formula; symmetry; case; theory; result
HfMoP; #189; -; r2SCAN; "elastic shear modulus 129 GPa; Young's modulus E 322 GPa"
Na4TlCu3F12; Im-3; -; r2SCAN+U; "unscreened plasma frequency 0.18 eV; root-mean-square Fermi velocity 0.12 ×10⁵ m/s; electrical resistivity times electron MFP 183 ×10⁻¹⁶ Ω m²; spin polarization of the current 100 %"
BeAlSiO4(OH); P21/c; -; r2SCAN; "Be-projected ⟨ωph⟩ 677 1/cm; Al-projected ⟨ωph⟩ 425 1/cm; H-projected ⟨ωph⟩ 1689 1/cm; Si-projected ⟨ωph⟩ 601 1/cm; O-projected ⟨ωph⟩ 546 1/cm"
ordered Ga₀.₂₅Al₀.₇₅N; #156; +2.4% [0001] uniaxial strain, lateral dimensions fixed; r2SCAN; "average nearest-neighbor distance 1.912 angstrom; shortest bond length from Ga to its first coordination sphere 1.937 angstrom; first-shell Ga bond distance (max.) 1.997 angstrom"